Calculations on Zr3CuO (zirconium copper oxide) (space group Cmcm, orthorhombic) with DFT (r2SCAN) yield an unscreened plasma frequency of 3.1 eV, a Fermi-surface rms of the electron group velocity of 0.28 ×10⁶ m/s, a N_↑(E_F) + N_↓(E_F) of 0.74 per eV per atom, a λ_ep of 0.73, a λ_tr of 0.79 and a phonon energy at which the cumulative transport electron-phonon coupling reaches half its total of 14 meV.
With PBEsol+SOC, we obtain for Ca2Pt3Zn intermetallic (space group R-3m, rhombohedral) an unscreened plasma frequency of 3.5 eV, a Fermi-surface rms of the electron group velocity of 0.52 ×10⁶ m/s, a logarithmic average phonon frequency ω_log of 13 meV, an Allen–Dynes root-mean-square phonon frequency ω_2 of 15 meV, a λ⟨ω²⟩ of 42 meV² and an energy below which phonons contribute 50% of the EPC constant λ of 12 meV.
Calculations on Rh3Zn2Sn (space group P-3m1) with PBEsol+SOC yield an unscreened plasma frequency of 4.5 eV, a Fermi-surface rms of the electron group velocity of 0.64 ×10⁶ m/s, a logarithmic average phonon frequency ω_log of 15 meV, an Allen–Dynes root-mean-square phonon frequency ω_2 of 19 meV, a λ⟨ω²⟩ of 24 meV² and an energy below which phonons contribute 50% of the EPC constant λ of 16 meV.
Calculations on α-Ta5Si3 (space group I4/mcm, tetragonal) with PBEsol+SOC yield an unscreened plasma frequency of 2.0 eV, a Fermi-surface rms of the electron group velocity of 0.25 ×10⁶ m/s, a logarithmic average phonon frequency ω_log of 17 meV, an Allen–Dynes root-mean-square phonon frequency ω_2 of 21 meV, a λ⟨ω²⟩ of 150 meV² and an energy below which phonons contribute 50% of the EPC constant λ of 16 meV.
With DFT (r2SCAN), we obtain for CaCuIn2 intermetallic (space group Cmcm, orthorhombic) an unscreened plasma frequency of 4.5 eV, a Fermi-surface rms of the electron group velocity of 0.78 ×10⁶ m/s, a N_↑(E_F) + N_↓(E_F) of 0.29 per eV per atom, a λ_ep of 0.26, a λ_tr of 0.26 and a phonon energy at which the cumulative transport electron-phonon coupling reaches half its total of 11 meV.
Calculations on TbCoSi2 (terbium cobalt silicide) (space group Cmcm, orthorhombic) with DFT (r2SCAN) yield an unscreened plasma frequency of 4.7 eV, a Fermi-surface rms of the electron group velocity of 0.57 ×10⁶ m/s, a logarithmic average phonon frequency ω_log of 18 meV, an Allen–Dynes root-mean-square phonon frequency ω_2 of 24 meV, a λ⟨ω²⟩ of 280 meV² and an energy below which phonons contribute 50% of the EPC constant λ of 16 meV.
Calculations on MoPt2 intermetallic (space group Immm, orthorhombic) with PBEsol+SOC yield an a-axis plasma energy of 7.5 eV, a plasma energy ħω_p in the b direction of 4.7 eV and an ω_p (E ∥ c) of 4.0 eV.
Calculations on SrPdGe3 (strontium palladium germanide) (space group I4mm, tetragonal) with DFT (r2SCAN) yield an unscreened plasma frequency of 5.2 eV, a Fermi-surface rms of the electron group velocity of 0.82 ×10⁶ m/s, a logarithmic average phonon frequency ω_log of 13 meV, an Allen–Dynes root-mean-square phonon frequency ω_2 of 16 meV, a λ⟨ω²⟩ of 120 meV² and an energy below which phonons contribute 50% of the EPC constant λ of 13 meV.
With DFT (r2SCAN), we obtain for Mg2Si (space group Pnma) an unscreened plasma frequency of 2.2 eV, a Fermi-surface rms of the electron group velocity of 0.56 ×10⁶ m/s, a logarithmic average phonon frequency ω_log of 18 meV, an Allen–Dynes root-mean-square phonon frequency ω_2 of 23 meV, a λ⟨ω²⟩ of 130 meV² and an energy below which phonons contribute 50% of the EPC constant λ of 19 meV.
Calculations on Sc5ZrZn4 intermetallic (space group P4/mmm, tetragonal) with DFT (r2SCAN) yield an unscreened plasma frequency of 3.4 eV, a Fermi-surface rms of the electron group velocity of 0.33 ×10⁶ m/s, a N_↑(E_F) + N_↓(E_F) of 0.81 per eV per atom, a λ_ep of 0.51, a λ_tr of 0.61 and a phonon energy at which the cumulative transport electron-phonon coupling reaches half its total of 13 meV.
Calculations on Th2Pd intermetallic (space group I4/mcm, tetragonal) with DFT (r2SCAN) yield an unscreened plasma frequency of 3.9 eV, a Fermi-surface rms of the electron group velocity of 0.40 ×10⁶ m/s, a N_↑(E_F) + N_↓(E_F) of 0.92 per eV per atom, a λ_ep of 0.65, a λ_tr of 0.62 and a phonon energy at which the cumulative transport electron-phonon coupling reaches half its total of 8.1 meV.
Calculations on HfRh4Zn2Al intermetallic (space group P4/mmm, tetragonal) with DFT (r2SCAN) yield an a-axis plasma energy of 4.0 eV and an ω_p (E ∥ c) of 4.1 eV.